Computed values

At the r2SCAN meta-GGA level, tetragonal TiIr2Pt (space group P4/mmm) shows a mean Bader charge on titanium atoms of 1.66 e, a mean Bader charge on iridium atoms of -0.51 e and a mean Bader charge on platinum atoms of -0.64 e.
At the r2SCAN+rVV10 level, triclinic C18H22N2O10 (space group P-1) shows a mean Bader charge on carbon atoms of 0.40 e, a mean Bader charge on hydrogen atoms of 0.36 e, a mean Bader charge on oxygen atoms of -1.25 e and a mean Bader charge on nitrogen atoms of -1.32 e.
At the r2SCAN meta-GGA level, Sr2PbSnO6 (space group P21/c) shows a mean Bader charge on strontium atoms of 1.63 e, a mean Bader charge on lead atoms of 2.14 e, a mean Bader charge on tin atoms of 2.55 e and a mean Bader charge on oxygen atoms of -1.32 e.
At the r2SCAN meta-GGA level, triclinic PdPt6B3 (space group P1) shows an abs. cross section per particle volume (small sphere in water, 400–700 nm) of 14 μm²/μm³ and an abs. cross section per particle volume (small sphere in water, 700–1350 nm) of 4.7 μm²/μm³.
At the r2SCAN+U level, monoclinic GaMoO4 (space group P21/c) shows an E_f of -2.01 eV atom⁻¹.
According to MEAM (force field), orthorhombic MnFe4Ni3 (space group Pmm2) (remark: without LO-TO splitting) has a highest phonon wavenumber at q = 0 (without LO–TO splitting) of 270 cm^-1.
According to r2SCAN meta-GGA, tetragonal Ba4Hf3O10 (space group I4/mmm) has a heat capacity per unit mass at 300 K of 0.291 J/g·K.
According to derived from AMSET without the carriers' screening of phonons (r2SCAN's bands fitted to HSE06's, with spin-orbit coupling), and from the phonons' Boltzmann equation (r2SCAN), MgZn4Se5 (space group P3m1) has a ZT_max (n-type, T = 900 K, κ_ph scaled from 300 K) of 0.098.
According to r2SCAN+rVV10, MgTe (space group P63/m) (at 300 K) has a κ-weighted median phonon group velocity for transport along the least conductive direction of 1.1 km/s and a median τ of heat-carrying phonons along the direction of lowest κ of 45 ps.
At the r2SCAN+D3(BJ)+SOC level, In2Ga2As3Sb (space group P3m1) (+0.8% uniaxial strain along [1-100]) shows an E(ε) − E(0) of 0.447 meV atom⁻¹ and a uniaxial tensile stress (negative in compression) of 0.662 GPa.
According to r2SCAN meta-GGA, cubic ScTiCoRu (space group F-43m) has an interband contribution to ε_2 at 0.5 eV of 43, an interband contribution to ε_2 at 0.75 eV of 42, an interband contribution to ε_2 at 1 eV of 29, an interband contribution to ε_2 at 1.25 eV of 25, an interband contribution to ε_2 at 1.5 eV of 24 and an interband contribution to ε_2 at 2 eV of 24.
According to r2SCAN meta-GGA, La3Cu4Al4 (space group I-43m) has a DOS(E_F) of 0.58 per eV per atom.